| Crystal | Symmetry | Case | Theory | Remark | Result |
|---|---|---|---|---|---|
| Sr3ScCrO6 | R-3c | at 600 K | r2SCAN+U | - | lattice thermal conductivity within one 100 nm grain (a) 2.3 W/(m K); lattice thermal conductivity within one 100 nm grain (b) 2.3 W/(m K); lattice thermal conductivity within one 100 nm grain (c) 6.2 W/(m K) |
| orthorhombic Dy2ZnS4 | Pnma, orthorhombic | Zn_S, site 8d at 0.17 0.52 0.25 | DD-RSH-CAM | further charges may be stable; 4f levels left out | transition level above valence band (+4/+2) 1.76 eV; transition level below conduction band (+4/+2) 2.09 eV; transition level above valence band (+2/0) 2.92 eV; transition level below conduction band (+2/0) 0.93 eV; transition level above valence band (0/-1) 3.62 eV; transition level below conduction band (0/-1) 0.23 eV |
| orthorhombic Ga2AlN3 | Imm2, orthorhombic | N_Ga, in the growth that favours it most | r2SCAN with HSE06 band edges | - | formation energy with Fermi level at valence band top (charge +2) 6.22 eV; formation energy with Fermi level at valence band top (charge +1) 6.95 eV; formation energy with Fermi level at valence band top (charge 0) 9.15 eV; formation energy with Fermi level at valence band top (charge -1) 11.36 eV; formation energy with Fermi level at valence band top (charge -2) 15.06 eV |
| PtPb3Bi | P42/mnm | - | r2SCAN+rVV10 | - | states at the Fermi level 0.39 per eV per atom |